Crystal	Space group	Functional	Result
elpasolite YNaCs2I6	-	PBEsol	conventional cell volume 1764 Å³; number of atoms in the cell 40
ZrNbC2	R-3m	r²SCAN	conventional cell volume (hexagonal axes) 145.0 Å³; number of atoms in the cell 12